Calculated properties

compound, symmetry, system, method, remark, result
ZrCo2B2, #11, -, DFT-r2SCAN, -, states at the Fermi level 0.48 per eV per atom
Tl3NbS4, #217, -, DFT-PBEsol, -, lowest optical phonon at the zone centre (negative if imaginary) 28.26 cm⁻¹; mean electronic relative permittivity 7.665; long-wavelength refractive index (mean over directions) 2.769; birefringence (extraordinary less ordinary index) 0.000
HfSn3O8, #89, -, HSE06+BSE, -, reflectance at 589 nm 14.93 %; refractive index at 589 nm 2.259
C2H6Mg, P21/c, -, r2SCAN+D3(BJ), doubtful, hole mass (harmonic mean over directions) 2.521 m_e
Cs3SrCd2Br9, #164, -, r2SCAN+rVV10, -, field gradient Vzz (Sr) -0.58 ×10²¹ V/m²; field gradient's asymmetry (Sr) 0.00; quadrupole coupling size (Sr) 4.30 MHz; highest NQR line (Sr) 0.717 MHz; field gradient Vzz (Cd) 0.196 ×10²¹ V/m²; field gradient's asymmetry (Cd) 0.00
Tl2AgCrCl6, #12, -, r2SCAN+U+rVV10, -, energy above hull 4 meV/atom; density 5.29 g/cm³; formation energy with spin-orbit coupling -1.144 eV/atom
Ca2TiSnSi2O10, #2, vacancy on the silicon sublattice, r2SCAN with HSE06 band edges, further charges may be stable, zero phonon line (hole capture at charge -3) 2.53 eV; classical barrier to nonradiative capture (hole capture at charge -3) 0.08 eV
La6In2CO, Fm-3m, -, DFT-r2SCAN, "metallic, and in good metals electrons carry most of the heat", bulk over shear modulus 1.56; longitudinal sound speed 4.28 km/s; transverse sound speed 2.52 km/s; mean sound speed 2.79 km/s; Debye temperature 275 K; minimum lattice thermal conductivity 0.57 W/(m K)